Calculated properties

Compound & Space group & System & Theory & Remark & Result & measured \\
\hline
Al$_{3}$As$_{5}$B$_{2}$ & Imm2 & - & GW (G₀W₀@HSE06) & - & computed band-gap energy 1.70 eV & - \\
AsCs$_{2}$In & Amm2 & - & HSE & - & computed minimum direct energy gap 0.67 eV; computed E$_{g}$ (with SOC) 0.63 eV & - \\
ML antimonene on a TaN (100) electrode & - & - & r²SCAN+rVV10 & the sheet didn't stay whole & equilibrium interlayer distance d$_{eq}$ 2.77 Å; WF of the contact 3.14 eV; shift of the vacuum level caused by the 2D overlayer 0.871 eV & - \\
AlCrN$_{4}$O$_{2}$P$_{2}$ & P2$_{1}$/m & temperature: 300, grain: 20 & Boltzmann equation in r²SCAN & - & mean fractional phonon linewidth at T = 300 K from r²SCAN Boltzmann transport calculations 0.45 %; fraction of the phonon thermal conductivity carried by interband tunneling at 300 K (r2SCAN BTE) 0.54 % & - \\
Mg8Ga16Si7CAs32 & I-42m & (110) surface & r²SCAN & may be polar & E$_{surf}$ 0.70 J/m2 & - \\
CsHS$_{3}$ & P2$_{1}$ & - & GGA-PBEsol & - & computed band-gap energy 1.61 eV & - \\
CrK$_{2}$S$_{4}$Sc & P2/m & - & r²SCAN & - & effective electron mass in the b direction 0.72 m0; electron effective mass at 20° from the normal to the bc plane 1.3 m0; m$_{e}$* at 13° from [10−1] 4.0 m0 & - \\
TmMnGe & P-62m & - & r²SCAN & - & total magnetization excluding 4f moments 0.00 μB per formula unit & - \\
strontium pyrotantalate & Cmc2$_{1}$ & electron carriers & HSE06 with spin–orbit coupling & - & S (300 K, doping 1e+18 cm⁻³) -503 μV/K; S (300 K, doping 1e+19 cm⁻³) -307 μV/K; S (300 K, doping 1e+20 cm⁻³) -131 μV/K; S (300 K, doping 1e+21 cm⁻³) -34 μV/K & - \\
Au$_{2}$O$_{4}$Sr & I4$_{1}$/a & Au vacancy defect & r²SCAN with HSE06 band edges & - & number of unpaired electrons per defect of charge +1 0.00; number of unpaired electrons per defect of charge 0 1; number of unpaired electrons per defect of charge -1 2; number of unpaired electrons per defect of charge -2 1; number of unpaired electrons per defect of charge -3 0.00 & - \\
AtBaH$_{2}$ & Fmmm & - & r²SCAN with spin–orbit coupling & - & spin-splitting energy ΔE (VB) 0.00 meV; valence-band spin-splitting coefficient α 0.00 eV Å; magnitude of the conduction-band spin splitting 0.00 meV; conduction-band spin-splitting constant α 0.00 eV Å & - \\
ordered Na$_{0.5}$Li$_{0.5}$YF$_{4}$ & Cmcm & electron carriers & r²SCAN with spin–orbit coupling & - & S (600 K, doping 1e+18 cm⁻³) -529 μV/K; S (600 K, doping 1e+19 cm⁻³) -333 μV/K; S (600 K, doping 1e+20 cm⁻³) -151 μV/K; S (600 K, doping 1e+21 cm⁻³) -44 μV/K & - \\
Au$_{2}$BiSb$_{2}$ & R-3m & - & r²SCAN+rVV10 & - & Fermi-level density of states g(E$_{F}$) in the presence of SOC 0.45 per eV per atom & - \\
Ti4CuAu & P4/mmm & - & r²SCAN & - & Ti 3d contribution to N(E$_{F}$) in states per eV per Ti atom 0.47; Cu 3d contribution to N(E$_{F}$) in states per eV per Cu atom 0.074; Au 5d contribution to N(E$_{F}$) in states per eV per Au atom 0.068 & - \\
Tm6ReO12 & R-3 & - & r²SCAN & - & rigidity modulus 56.2 GPa; modulus of elasticity in tension 152 GPa; Poisson coefficient 0.35; calculated density 9.52 g/cm³; bulk modulus −V(∂P/∂V) 168 GPa; universal anisotropy index A^U 2.2 & - \\
Cu$_{3}$Ga$_{2}$Pt$_{2}$ & R3m & on the lattice of Pt2Cu3Al2 & r²SCAN & - & ⟨d$_{NN}$⟩ 2.590 Å; average Ga-site bond length (12 nearest neighbors) 2.676 Å & - \\
pyrochlore Ca$_{2}$O$_{7}$Ru$_{2}$ & - & - & r²SCAN & - & average linear thermal expansivity at T = 300 K 7.2 ppm/K; average linear CTE (300–1000 K) 8.6 ppm/K; mean linear CTE at 300 K (full QHA) 7.5 ppm/K; mode-averaged Grüneisen parameter ⟨γ⟩ at T = 300 K 1.32; thermal pressure slope α$_{V}$·K$_{T}$ at 300 K 3.6 MPa/K; ΔV$_{ZP}$/V$_{static}$ 0.71 % of volume & - \\
CrGaNiO$_{4}$ & P4$_{1}$22 & - & HSE & - & maximum absolute site-projected moment within Cr spheres 2.45 μB; maximum absolute site-projected moment within Ni spheres 1.70 μB & - \\
Al$_{4}$Ga$_{2}$Zn$_{5}$ & C2/m & - & r²SCAN & - & d$_{NN}$(Zn–Al) 2.61 Å; d$_{NN}$(Zn–Ga) 2.62 Å; shortest Zn–Zn bond length 2.63 Å; shortest Al–Al bond length 2.65 Å & - \\
Zn4TeSSe2 & P2221 & 2 + 2 superlattice & r²SCAN & - & ΔE$_{f}$ -0.78 eV atom⁻¹ & - \\
La4Sc4Ge4CN & Cmmm & +2.4% uniaxial strain along [100], other dimensions held & PET-OMat-S (machine-learned potential) & - & E$_{strain}$ 7.017 meV per atom; uniaxial stress (tension positive) 3.982 GPa & - \\
fcc cobalt & - & at 600 K & r²SCAN & - & cutoff frequency for 50% of the phonon heat transport 176 cm^-1; cutoff frequency for 90% of the phonon heat transport 231 cm^-1 & - \\
InAl2As3 & Cc & (101) surface, ending in As over InAl2As, from the bulk band edges & r²SCAN+rVV10 & - & surface ionization potential (IP) 5.43 eV & - \\
Cu2HgSiS2TeSe & P1 & -4.5% biaxial strain in the (001) plane & HSE & - & m$_{e}$* 0.16 m0 & - \\
Pt12In3Ge & P4/mmm & - & r²SCAN & - & mean Pt Bader volume 17.1 Å3; mean In Bader volume 12.7 Å3; mean Ge Bader volume 11.9 Å3 & - \\
strontium copper tungstate & C2/m & - & r²SCAN & - & hull distance 27 meV per atom; calculated density 6.88 g/cm³; DFT+SOC formation energy -2.498 eV atom⁻¹ & - \\
silica & P6$_{3}$22 & - & r²SCAN+D3(BJ)-ATM & - & lowest q = 0 optical phonon frequency ν$_{opt}$ (minus sign if imaginary) -30.50 cm^-1; ⟨ε$_{∞}$⟩ 2.102; orientationally averaged refractive index in the long-wavelength limit 1.450; signed birefringence (n$_{ε}$ − n$_{ω}$) 0.004 & SiO2 (amorphous): electronic permittivity = 2.13 (293 K, square of refractive index), refractive index = 1.458 (visible); SiO2 (phase not stated): size of the birefringence = 0.009 \\
Mg5CdO6 & C2/m & at 300 K & r²SCAN & - & cutoff frequency for 50% of the phonon heat transport 82 cm^-1; cutoff frequency for 90% of the phonon heat transport 304 cm^-1 & - \\
wurtzite beryllium oxide & P6$_{3}$mc & vacancy-Li pair (Vac$_\text{O}$–Li$_\text{Be}$) & r²SCAN & Li_Be–v_O(-3) is lower with its parts further apart & complex binding energy for (Li$_\text{Be}$–Vac$_\text{O}$)′′′ from Li$_\text{Be}$′ + Vac$_\text{O}$′′ (energy released on pairing) -0.99 eV & - \\
Ir (100)/PbZrO$_{3}$ (001) interface & - & - & r²SCAN+rVV10 with HSE06 band edges & this method failed a lab check: a barrier's change between two metals on one substrate & electron Schottky barrier 1.77 eV; hole Schottky barrier 1.77 eV & - \\
ordered Cd$_{0.25}$Hg$_{0.25}$Zn$_{0.5}$Se & P-42m & - & MACE-MPA-0+D3(BJ) (machine-learned potential) & - & atomic volume 25.8 A^3/atom & - \\
SrRuO$_{3}$ (010) deposited on Pd (100) & - & - & r²SCAN+rVV10 & - & W$_{sep}$ 2.42 J/m2; shortest nearest-neighbour distance across the interface 2.00 Å; junction contact potential -0.414 eV & - \\